Computed values

## HfCo4Ru [No. 216]
r2SCAN meta-GGA results
energy above the hull (EAH): 102 meV/atom
cohesion energy: 5.45 eV atom⁻¹
DOS at E_F: 0.98 per eV per atom
bare electronic specific heat coefficient γ: 13.80 mJ/(mol K²)
calculated density: 11.16 g/cc
ΔE_f with SOC: -0.189 eV atom⁻¹

## Ti3Ru3AsP2 [No. 189]
a learned potential, harmonic, at constant volume, without any electrons' part, on a structure that the potential relaxed and DFT didn't results
constant-volume heat capacity C_V at 298 K (MLIP, harmonic approximation): 200.7 J/(mol K)

## LiYGa4 [No. 187]
r2SCAN meta-GGA results
energy above the hull (EAH): 0.0 meV/atom
cohesion energy: 3.41 eV atom⁻¹
DOS at E_F: 0.07 per eV per atom
bare electronic specific heat coefficient γ: 0.96 mJ/(mol K²)
calculated density: 5.63 g/cc

## BAlN2 [No. 160]
DFT (PBEsol) results
lowest ω_opt(Γ) (< 0 if imaginary): 153.2 cm⁻¹
isotropically averaged linear thermal expansion coefficient (TEC) at 300 K: 4.053 10⁻⁶/K
linear thermal expansivity normal to the c-axis at 300 K: 5.488 10⁻⁶/K
linear thermal expansion coefficient parallel to the c axis at 300 K: 1.184 10⁻⁶/K
Grüneisen parameter at 300 K: 1.180
C_p at 300 K: 51.80 J/(mol K)

## La3MgO [No. 221]
r2SCAN, harmonic, at constant volume results
lattice specific heat at 298 K in the harmonic approximation (r2SCAN): 118.0 J/(mol K)

## half-Heusler TiPdSn
DFT (PBEsol) results
lowest ω_opt(Γ) (< 0 if imaginary): 193.5 cm⁻¹
isotropically averaged linear thermal expansion coefficient (TEC) at 300 K: 8.156 10⁻⁶/K
Grüneisen parameter at 300 K: 1.615
C_p at 300 K: 71.13 J/(mol K)
entropy at 298.15 K: 96.93 J/(mol K)

## YAu2Cd [No. 225]
r2SCAN meta-GGA results
energy above the hull (EAH): 0.0 meV/atom
cohesion energy: 3.73 eV atom⁻¹
DOS at E_F: 0.48 per eV per atom
bare electronic specific heat coefficient γ: 4.56 mJ/(mol K²)
calculated density: 11.89 g/cc
ΔE_f with SOC: -0.727 eV atom⁻¹

## SrNi5Ge2 [No. 71]
r2SCAN meta-GGA results
energy above the hull (EAH): 98 meV/atom
cohesion energy: 4.35 eV atom⁻¹
DOS at E_F: 0.59 per eV per atom
bare electronic specific heat coefficient γ: 11.20 mJ/(mol K²)
calculated density: 7.50 g/cc

## CuHg2GaS4 [No. 82]
r2SCAN meta-GGA results
lowest ω_opt(Γ) (< 0 if imaginary): 34.83 cm⁻¹
isotropically averaged linear thermal expansion coefficient (TEC) at 300 K: 7.053 10⁻⁶/K
Grüneisen parameter at 300 K: 0.851
C_p at 300 K: 185.04 J/(mol K)
entropy at 298.15 K: 293.20 J/(mol K)

## Sr8N4S [No. 216]
r2SCAN+rVV10 results
vibrational entropy S_vib at T = 50 K: 55 J/(mol K)
vibrational entropy S_vib at T = 100 K: 156 J/(mol K)
vibrational entropy S_vib at T = 200 K: 321 J/(mol K)
vibrational entropy S_vib at T = 298 K: 436 J/(mol K)
vibrational entropy S_vib at T = 600 K: 653 J/(mol K)
vibrational entropy S_vib at T = 1000 K: 816 J/(mol K)

## Th4Os2Br3 [No. 164]
r2SCAN+rVV10 results
energy above the hull (EAH): 0.0 meV/atom
cohesion energy: 6.33 eV atom⁻¹
DOS at E_F: 0.55 per eV per atom
bare electronic specific heat coefficient γ: 11.61 mJ/(mol K²)
calculated density: 9.61 g/cc
ΔE_f with SOC: -1.074 eV atom⁻¹

## ordered AlSb0.5P0.5 [No. 115]
first-order quasi-harmonic phonons in HSE06 (with r2SCAN's k-mesh correction) results
Reuss bulk modulus B_R at 300 K (HSE06): 69.0 GPa
average linear thermal expansion coefficient at 300 K (HSE06): 4.0 10⁻⁶/K
HSE06 Grüneisen parameter γ at 300 K: 0.57
isobaric molar heat capacity at 300 K using the HSE06 hybrid functional: 43.6 J/(mol K)
isochoric temperature derivative of pressure at 300 K from the HSE06 hybrid functional: 0.83 MPa/K
HSE06 equilibrium volume at 300 K with phonon contributions: 24.75 Å³/atom

## rhombohedral BaTiO3 [R3m]
DFT (PBEsol) results
lowest ω_opt(Γ) (< 0 if imaginary): 163.5 cm⁻¹
isotropically averaged linear thermal expansion coefficient (TEC) at 300 K: 6.738 10⁻⁶/K
linear thermal expansivity normal to the c-axis at 300 K: 7.662 10⁻⁶/K
linear thermal expansion coefficient parallel to the c axis at 300 K: 4.892 10⁻⁶/K
Grüneisen parameter at 300 K: 0.944
C_p at 300 K: 102.00 J/(mol K)
measured: BaTiO3 (P4mm): linear thermal expansion coefficient = 6 10⁻⁶/K (273 to 323 K), linear thermal expansion coefficient = 6.2 10⁻⁶/K (single crystal, along c, 277 to 293 K), heat capacity = 100 J/(mol K); BaTiO3 (tetragonal perovskite, P4mm): Grüneisen parameter = 1 (293 K); BaTiO3 (tetragonal, P4mm): linear thermal expansion coefficient = 15.7 10⁻⁶/K (single crystal, in the basal plane, 293 K)

## Sr2NiN2 [No. 139]
r2SCAN meta-GGA results
vibrational entropy S_vib at T = 50 K: 10.5 J/(mol K)
vibrational entropy S_vib at T = 100 K: 41.5 J/(mol K)
vibrational entropy S_vib at T = 200 K: 96.5 J/(mol K)
vibrational entropy S_vib at T = 298 K: 137.0 J/(mol K)
vibrational entropy S_vib at T = 600 K: 216.0 J/(mol K)
vibrational entropy S_vib at T = 1000 K: 278.0 J/(mol K)

## Sc4PBr6 [No. 55]
r2SCAN+rVV10 results
energy above the hull (EAH): 0.0 meV/atom
cohesion energy: 4.51 eV atom⁻¹
DOS at E_F: 0.23 per eV per atom
bare electronic specific heat coefficient γ: 6.1 mJ/(mol K²)
calculated density: 3.78 g/cc

## Hf6IrAl2 [No. 189]
r2SCAN meta-GGA results
energy above the hull (EAH): 12 meV/atom
cohesion energy: 6.32 eV atom⁻¹
DOS at E_F: 0.88 per eV per atom
bare electronic specific heat coefficient γ: 18.54 mJ/(mol K²)
calculated density: 12.12 g/cc
ΔE_f with SOC: -0.496 eV atom⁻¹